Calculated properties

Ag₂SnSe₂ in R3̄m was studied in r²SCAN, where its modulus of rigidity equals 14.6 GPa, its modulus of elasticity in tension equals 40.5 GPa, its transverse contraction ratio equals 0.39, its density ρ equals 7.15 g/cm3, its K equals 60.2 GPa and its universal anisotropy index A^U equals 14.